First-principles data

Crystal, Symmetry, Functional, Result
Al₅BN₃P₃, "Cm, monoclinic", GGA-PBEsol, conventional cell volume 331.8 Å³; number of formula units Z 2
In₂CN₂O₂, "P6₃/mmc, hexagonal", GGA-PBEsol, conventional cell volume 174.8 Å³; number of atoms in the cell 14
TiCr2Ta3C6, P3, SevenNet-0 (machine-learned potential), volume of the unit cell (Z = 1) 132.4 Å³; volume per atom 11.03 Å³
PtNb₄Hf₃, "P4/mmm, tetragonal", r²SCAN, conventional cell volume 151.3 Å³; number of atoms in the cell 8; volume per atom 18.91 Å³
SrLu2SnO6, P21, r²SCAN, unit cell volume 263.8 Å³; number of formula units Z 2
ZnZr₃, "Pm-3m, cubic", r²SCAN+rVV10, volume of the unit cell 81.00 Å³; number of formula units Z 1
SnAuNi, "F-43m, cubic", GGA-PBEsol, conventional cell volume 227.3 Å³; number of formula units Z 4
Pt6In8Si, R-3, GGA-PBEsol, "conventional cell volume (hexagonal axes, 45 atoms) 865.4 Å³"
MnZr₁₅Si₁₆, "C2, monoclinic", DFT-LDA, unit-cell volume (64 atoms) 1068 Å³; volume per atom 16.69 Å³
La₈SiSe₄S₃, "R-3m, rhombohedral", r²SCAN+rVV10, "unit-cell volume (hexagonal axes, 48 atoms) 1315 Å³"
Cd₅Mg₂STe₆, "R3m, rhombohedral", GGA-PBEsol, unit cell volume (hexagonal axes) 1361 Å³; number of formula units Z 3
GeS₂ (germanium disulfide), "I4₁/amd, tetragonal", r²SCAN, volume of the unit cell 252.7 Å³; number of atoms in the cell 12
stannite CdCu₂GeTe₄, -, r²SCAN-L, unit cell volume (16 atoms) 463.9 Å³
CuInH₂O₂, "P-4m2, tetragonal", PBE+D3(BJ), unit cell volume 65.18 Å³; number of atoms in the cell 6
Lu5Sn3, P63/mcm, vdW-DF3-opt2, cell volume V 412.6 Å³; number of atoms in the cell 16
antifluorite sodium sulfide, "Fm-3m, cubic", PBEsol+D3(BJ), conventional cell volume 258.7 Å³; number of atoms in the cell 12; volume per atom 21.56 Å³